DFT results

r²SCAN+rVV10 predicts that hexagonal BaCuAs (P6₃/mmc, No. 194) has an abs(C_Q) for Cu of 59.9 MHz, a max. NQR freq. (Cu) of 30.0 MHz, a V_zz at the As nucleus of -7.35 ×10²¹ V/m², a η_Q(As) of 0.00, an abs(C_Q) for As of 55.2 MHz and a max. NQR freq. (As) of 27.6 MHz. r²SCAN+rVV10 gives rhombohedral SrZrAs₂ (R3̄m, No. 166) an abs(C_Q) for Zr of 8.38 MHz, a max. NQR freq. (Zr) of 2.52 MHz, a V_zz at the As nucleus of -1.59 ×10²¹ V/m², a η_Q(As) of 0.00, an abs(C_Q) for As of 12.0 MHz and a max. NQR freq. (As) of 5.98 MHz. DFT-r2SCAN predicts that CaAu8In2 (C2/m) has an abs(C_Q) for In of 90.9 MHz and a max. NQR freq. (In) of 14.3 MHz. DFT-r2SCAN gives tetragonal Mg₂Rh₅B₂Sb (P4/mbm, No. 127) an abs(C_Q) for B of 0.396 MHz, a max. NQR freq. (B) of 0.220 MHz, a V_zz at the Sb nucleus of 21.0 ×10²¹ V/m², a η_Q(Sb) of 0.00, an abs(C_Q) for Sb of 276 MHz and a max. NQR freq. (Sb) of 82.9 MHz.